First-principles data

compound & symmetry & functional & result \\
\hline
Nb2CPb & P63/mmc & r2SCAN meta-GGA & conventional cell volume (Z = 2) 132.4 Å³ \\
Ba3CaTi4O12 & P4mm, No. 99 & r2SCAN meta-GGA & cell volume 253.8 Å³; number of atoms in the cell 20; volume per atom 12.69 Å³ \\
ThBe2Ge2 & I4/mmm, No. 139 & DFT (PBEsol) & unit cell volume 161.5 Å³; number of atoms in the cell 10 \\
W2MoSe9 & Cmmm, No. 65 & WC & volume of the conventional unit cell (24 atoms) 771.1 Å³; volume per atom 32.13 Å³ \\
WSn3S7Te & Pm & r2SCAN+rVV10 & unit-cell volume (Z = 1) 282.6 Å³ \\
Ba5Sc2NbO9Br2 & P4mm, No. 99 & r2SCAN+rVV10 & cell volume V (38 atoms) 679.1 Å³ \\
CsZnBr3 & C2/m, No. 12 & HSE06 hybrid DFT & unit cell volume (20 atoms) 771.8 Å³ \\
Ba5In5Bi & P-6m2, No. 187 & DFT (PBE) & conventional cell volume (Z = 1) 408.9 Å³ \\
B1 NaI & - & r2SCAN0 & conventional cell volume 268.8 Å³; number of formula units Z 4; volume per atom 33.60 Å³ \\
WHfSe4 & P3m1 & rev-vdW-DF2 & cell volume V (Z = 1) 136.1 Å³; volume per atom 22.69 Å³ \\
TlCuTe & Pnma, No. 62 & r2SCAN+rVV10 & unit cell volume 289.7 Å³; number of formula units Z 4 \\
Sc2GaAlO6 & P-6m2 & PET-OMAD-S (machine-learned potential) & unit cell volume 106.6 Å³; number of atoms in the cell 10; volume per atom 10.66 Å³ \\
HfTiO4 & P21/c & PBEsol+U & conventional cell volume 137.1 Å³; number of atoms in the cell 12 \\
NaTiS2 & R-3m, No. 166 & DFT (PBE) & cell volume (hexagonal axes) 218.9 Å³; number of atoms in the cell 12 \\
LiCaIrH6 & F-43m, No. 216 & N12 & unit cell volume 329.7 Å³; number of atoms in the cell 36; volume per atom 9.159 Å³ \\
Pt2NiAl3 & Fmmm, No. 69 & r2SCAN meta-GGA & volume of the unit cell 790.5 Å³; number of formula units Z 8; volume per atom 16.47 Å³ \\
La5PtZn2 & Pbam, No. 55 & r2SCAN meta-GGA & cell volume (16 atoms) 463.8 Å³; volume per atom 28.99 Å³ \\
W3Pb & P21/m & r2SCAN meta-GGA & cell volume V 1563 Å³; number of formula units Z 20 \\
W & - & DFT (PBEsol) & unit cell volume (2 atoms) 31.39 Å³ \\
CaCu5-type ThNi5 & - & r2SCAN meta-GGA & cell volume V (6 atoms) 82.32 Å³; volume per atom 13.72 Å³ \\
Tl2Mn2O7 & Fd-3m, No. 227 & r2SCAN+U & cell volume (88 atoms) 975.9 Å³ \\
Nb3MoO6 & R3, No. 146 & DFT (PBEsol) & volume of the unit cell (hexagonal axes, Z = 3) 332.9 Å³ \\
Ti6MnCo & Pmmm, No. 47 & r2SCAN meta-GGA & unit cell volume (8 atoms) 120.3 Å³; volume per atom 15.04 Å³ \\
La3Zn2 & I4/mmm & HISS & volume of the unit cell 298.7 Å³; number of atoms in the cell 10 \\